DFT results

Ba3TaCuAs4 (P212121) by DFT-HSE06 => conventional cell volume 1056 Å³, number of formula units Z 4, volume per atom 29.32 Å³
delta-Ni₂Al₃ by DFT-r2SCAN => unit cell volume 67.40 Å³, number of formula units Z 1
AlGeSe (P-3m1) by r2SCAN+rVV10 => volume of the unit cell (Z = 2) 145.0 Å³
MgPd₃B (No. 8) by DFT-r2SCAN => unit cell volume (Z = 4) 280.2 Å³
Rb₃In₃BiSb₂ (No. 129) by r2SCAN+rVV10 => unit cell volume (18 atoms) 685.8 Å³
CsRaTaS₄ (No. 11) by r2SCAN+rVV10 => cell volume (Z = 2) 456.7 Å³
Ce2NAs (P3m1) by DFT-PBEsol => unit cell volume 100.0 Å³, number of formula units Z 1, volume per atom 25.00 Å³
MgHgTe2 (Pmn21) by DFT-PBEsol => unit cell volume 249.3 Å³, number of atoms in the cell 8
AgZnAlSe3 (P1) by HSE12s => unit cell volume 145.1 Å³, number of formula units Z 1
CsMgI₃ (No. 194) by r2SCAN+rVV10 => cell volume V (10 atoms) 400.7 Å³
NbAs₂ (No. 205) by PET-MAD-S 1.6 (machine-learned potential) => unit-cell volume (Z = 4) 257.8 Å³
Y₂AgAl₇ (No. 115) by PET-MAD-S 1.6 (machine-learned potential) => conventional cell volume (10 atoms) 197.4 Å³, volume per atom 19.74 Å³